DFT results

PdPtS2 (#84) was studied in r²SCAN, where its cell volume equals 277.9 Å³ and its number of formula units Z equals 4.
LaCuAsP (#129) was studied in GGA-PBEsol, where its volume of the unit cell equals 153.0 Å³, its number of atoms in the cell equals 8 and its volume per atom equals 19.12 Å³.
ordered Ta3W0.5Mo0.5 (#139) was studied in r²SCAN, where its unit cell volume (16 atoms) equals 278.2 Å³.
WCu4Al3 (#139) was studied in GGA-PBEsol, where its cell volume V equals 208.4 Å³, its number of formula units Z equals 2 and its volume per atom equals 13.03 Å³.
Ba2SbH (#166) was studied in GGA-PBE, where its cell volume V (hexagonal axes, Z = 3) equals 421.8 Å³.
Within r2SCAN+D3(BJ)-ATM, Ga2TeS (#160) is found to have a volume of the conventional unit cell (hexagonal axes) of 259.6 Å³, a number of formula units Z of 3 and a volume per atom of 21.64 Å³.
Within HSE, half-Heusler VCoSn is found to have a unit cell volume of 187.6 Å³ and a number of atoms in the cell of 12.
Within r²SCAN, Zr5C4 (R-3m) is found to have a volume of the unit cell (hexagonal axes) of 393.0 Å³, a number of formula units Z of 3 and a volume per atom of 14.56 Å³.
Within r²SCAN, TaMn2B4 (#71) is found to have a volume of the conventional unit cell (14 atoms) of 123.6 Å³.
HfV4C3 (#194) was studied in GFN1-xTB (tight binding) (remark: doubtful: it relaxed to a cell whose proportions differ from the given one's by over 8%), where its unit cell volume (Z = 2) equals 172.8 Å³.
Cs3Ag2I (#123) was studied in r²SCAN, where its unit cell volume equals 276.4 Å³, its number of atoms in the cell equals 6 and its volume per atom equals 46.06 Å³.
Ta3MoSi2 (Cmmm) was studied in r²SCAN, where its volume of the unit cell (Z = 2) equals 189.8 Å³.
monoclinic gallium(III) oxide was studied in SevenNet-0+D3(BJ) (machine-learned potential), where its conventional cell volume equals 215.1 Å³ and its number of formula units Z equals 4.
Within MACE-MPA-0 (machine-learned potential), YGaCO (#166) is found to have a volume of the conventional unit cell (hexagonal axes) of 327.6 Å³ and a number of formula units Z of 6.
ordered Ta0.5Nb0.5WAl6 (#47) was studied in GGA-PBEsol, where its volume of the unit cell (16 atoms) equals 244.0 Å³.
wurtzite aluminum phosphide (#186) was studied in GGA-PBEsol, where its conventional cell volume equals 81.72 Å³ and its number of formula units Z equals 2.
B2 LaCd was studied in r2SCAN+rVV10, where its cell volume V (Z = 1) equals 59.86 Å³ and its volume per atom equals 29.93 Å³.
CaBaP2Te3Se3 (P1) was studied in r2SCAN+D3(BJ), where its unit-cell volume equals 303.9 Å³ and its number of formula units Z equals 1.
Within r²SCAN, SrFeCoSi2 (#119) is found to have a unit cell volume of 167.3 Å³ and a number of atoms in the cell of 10.
Pb3ZnSTe3 (#160) was studied in LDA, where its volume of the conventional unit cell (hexagonal axes) equals 808.1 Å³, its number of formula units Z equals 3 and its volume per atom equals 33.67 Å³.
Within r2SCAN+rVV10, Na2Pt(OH)6 (P-3) is found to have a volume of the unit cell of 130.5 Å³ and a number of formula units Z of 1.
strontium peroxide (#15) was studied in HSE, where its volume of the unit cell equals 181.7 Å³ and its number of formula units Z equals 4.
Ta2W3Al2 (R-3m) was studied in HSEsol+SOC, where its unit cell volume (hexagonal axes) equals 334.4 Å³, its number of atoms in the cell equals 21 and its volume per atom equals 15.93 Å³.
NaCuC2 (P4/mmm) was studied in r²SCAN, where its volume of the conventional unit cell equals 68.18 Å³ and its number of formula units Z equals 1.
Within GGA-PBE, Li2BaTiS4 (#121) is found to have a volume of the conventional unit cell (16 atoms) of 371.7 Å³ and a volume per atom of 23.23 Å³.
Within GGA-PBE, Ti4CoAl7 (#47) (remark: not the ground state) is found to have a cell volume V of 185.0 Å³, a number of formula units Z of 1 and a volume per atom of 15.42 Å³.
Within r²SCAN, CoNiSi (#62) is found to have a unit-cell volume of 127.6 Å³, a number of formula units Z of 4 and a volume per atom of 10.63 Å³.
Within r²SCAN, Li2TeS3 (#9) (remark: doubtful: it relaxed to a cell whose proportions differ from the given one's by over 8%) is found to have a unit cell volume of 515.7 Å³ and a number of formula units Z of 4.
Within r2SCAN+rVV10, TaNb2Se5 (#11) is found to have a cell volume V of 1359 Å³ and a number of atoms in the cell of 64.
Within SCAN+rVV10, Cu3Li (#221) is found to have a cell volume (4 atoms) of 45.03 Å³ and a volume per atom of 11.26 Å³.
TaCo (#221) was studied in EAM (force field) (remark: not the ground state), where its volume of the unit cell (Z = 1) equals 28.29 Å³.
Within r2SCAN+U, Ba7CaW16O48 (#12) is found to have a conventional cell volume of 2208 Å³ and a number of formula units Z of 2.